First-principles data

formula	symmetry	system	method	remark	result
rhombohedral Mn₃CrO₆	R3̄	evaluated at temperature T = 300 K	r²SCAN+U	-	lattice thermal conductivity along the a axis 7.3 W/(m K); phonon thermal conductivity along b 7.3 W/(m K); LTC along the c-axis 7.5 W/(m K)
Ba4Zn2PNAs2	Pm	-	DFT (PBEsol)	-	hole effective mass (harmonic mean over directions) 0.251 m_0
orthorhombic Sr₂MgBi₂	Cmc2₁	-	r²SCAN with spin–orbit coupling	The undoped crystal's own electrons and holes change the coefficient by 10 μV/K or more up to 10¹⁸ per cm³ at 600 K and up to 10¹⁹ at 900 K, and the second set's often at heavier doping and lower temperature too. Those values hang on the gap, and on giving electrons and holes the same relaxation time. r2SCAN usually makes a gap too narrow. HSE06 gives these bands a gap of 0.47 eV	Seebeck coefficient S of the undoped material at 600 K -149 μV K⁻¹; Seebeck coefficient S of the undoped material at 900 K -111 μV K⁻¹
rhombohedral SiAs₂Te₄	R3̄m	p-type transport	r²SCAN with spin–orbit coupling	The undoped crystal's own electrons and holes change the coefficient by 10 μV/K or more up to 10²⁰ per cm³ at 300 K, up to 10²⁰ at 600 K and up to 10²¹ at 900 K, and the second set's often at heavier doping and lower temperature too. Those values, of which some even have their sign reversed, hang on the overlap, and on giving electrons and holes the same relaxation time. r2SCAN can close a real gap. HSE06 gives these bands a gap of 0.02 eV	Seebeck coefficient α for a doping density of 1e+20/cm³ at room temperature 92 μV K⁻¹; Seebeck coefficient α for a doping density of 1e+21/cm³ at room temperature 36 μV K⁻¹
trigonal La₃Ga₃Al₂SnO₁₄	P321	-	DFT (r2SCAN)	-	shear modulus μ 50 GPa; elastic modulus (E) 135 GPa
CaAg2SiSe4	I222	Si on Se's site	r²SCAN+rVV10 with HSE06 band edges	further charges may be stable	ZPL of the conduction-band-to-defect transition (initial charge state -1) 0.60 eV; reorganisation energy λ for electron capture by a centre of charge -1 0.40 eV; mean energy of the phonons coupled to electron capture by a center of charge -1 19 meV; classical electron capture barrier for charge state -1 0.02 eV
cubic EuPtGe	P2₁3	-	DFT (r2SCAN)	-	single-crystal elastic constant C11 100 GPa; single-crystal elastic constant C12 75.7 GPa; single-crystal elastic constant C44 27.8 GPa
Pd2OF2	I41/amd	-	DFT (r2SCAN)	-	Vzz at the O nucleus 1.23 ×10²¹ V/m²; asymmetry parameter of the electric field gradient at O 0.00; abs(CQ) for O 0.760 MHz; highest O NQR frequency 0.228 MHz; Vzz at the F nucleus -13.4 ×10²¹ V/m²; asymmetry parameter of the electric field gradient at F 0.31
orthorhombic SnGeO₄	Cmmm	-	hybrid DFT (HSE06)	-	calculated Eg^dir 3.06 eV; calculated energy gap including spin-orbit interaction 3.06 eV; ρ 6.66 g/cm³; decomposition energy ΔEd (compound minus competing phases) 51 meV/atom
rhombohedral InAl(BO₃)₂	R3̄	evaluated at temperature T = 300 K	DFT (r2SCAN)	-	lattice thermal conductivity along the a axis within a single 100 nm grain 12 W/(m K); b-axis lattice thermal conductivity of a single 100 nm grain 12 W/(m K); lattice thermal conductivity along the c axis within a single 100 nm grain 7.8 W/(m K)
tetragonal MnFe₂Al₃	P4/mmm	external pressure of 12 GPa	DFT (r2SCAN)	-	mean density of states in a window of roughly ±0.2 eV centred on EF 0.775 states/eV per atom; spin polarisation near the Fermi level -70.16 %; maximum local spin moment 2.609 μ_B
tetragonal Sc₂TaMn₅B₂	P4/mbm	-	DFT (r2SCAN)	-	magnetic moment on the scandium atom -0.31 μ_B; magnetic moment on the tantalum atom -0.71 μ_B; magnetic moment on the boron atom -0.23 μ_B
rhombohedral Ba₂Mg₃Al	R3̄m	-	DFT (PBEsol)	-	mean density of states in a window of roughly ±0.2 eV centred on EF 0.836 states/eV per atom; G_VRH 16.55 GPa; Young's modulus (Voigt–Reuss–Hill average) 41.39 GPa; C11 50.13 GPa; C12 18.34 GPa; C13 15.78 GPa
monoclinic AgIr(SO₄)₂	C2/m	p-type transport	HSE06 with spin–orbit coupling	-	(S²σ/τ)_max at room temperature 14 ×10¹⁰ W/(m K² s); (S²σ/τ)_max at T = 600 K 17 ×10¹⁰ W/(m K² s); (S²σ/τ)_max at T = 900 K 16 ×10¹⁰ W/(m K² s)
tetragonal Zr₄Se₃S	I4mm	-	PET-OMAD-S (machine-learned potential)	-	cell volume per atom 19.2 Å3/atom
ZrGeO4	I41/a	-	rVV10	-	polycrystalline shear modulus G 86.6 GPa; Young's modulus (isotropic average) 227 GPa; isotropic Poisson ratio ν 0.314; C11 375 GPa; C12 159 GPa; C13 125 GPa
Sm2Ti2O5S2	I4/mmm	Ti on Sm's site	r²SCAN with HSE06 band edges	further charges may be stable; 4f levels left out	(0/+) charge transition level above the VBM 1.56 eV
orthorhombic SrTiO₃	Imma	lanthanum replacing strontium	r²SCAN with HSE06 band edges	By its imaginary polar vibration the perfect crystal would distort at 0 K, and these numbers are for the undistorted form	(0/+) charge transition level above the VBM 3.38 eV; (0/+) charge transition level below the CBM 0.00 eV
monoclinic KFeAsF₆	C2	-	r²SCAN+U	-	saturation magnetisation μ_0M_s 0.31 T
CsNaAsCl6	P312	-	r²SCAN+rVV10	-	distance to the convex hull 105 meV/atom; cohesive energy Ec 2.80 eV/atom; ρ 2.49 g/cm³
LaYNiCu	Amm2	-	DFT (r2SCAN)	-	La 5d electron count per atom (filled states) 2.5; occupied La 5d band center relative to the Fermi level -1.93 eV; La 4f electron count per atom (filled states) 0.2; occupied La 4f band center relative to the Fermi level -1.47 eV; Y 4d electron count per atom (filled states) 2.0; occupied Y 4d band center relative to the Fermi level -1.81 eV
trigonal BaMgNa₂V₂O₈	P3̄	-	DFT (PBEsol)	-	bulk modulus B 74 GPa
trigonal Nb₃SeIBr₃Cl₃	P3m1	-	r²SCAN+rVV10 shifted to the HSE06 gap	-	calculated onset–gap separation (E_onset − E_gap) 0.00 eV; direct optical absorption onset E_onset at 10 μm⁻¹ 1.84 eV; optical absorption coefficient for vertical transitions at a wavelength of 589 nm 5.3 per μm; photovoltaic efficiency limit of a 0.5 μm film from direct optical transitions 26.8 %
SrTiO₃(100) with a Th₂N₂Te(102) overlayer	-	-	r²SCAN+rVV10	-	work of separation (WoS) 1.92 J m⁻²; minimum distance across the interface d_min 1.88 Å; dipole potential step across the interface -0.937 eV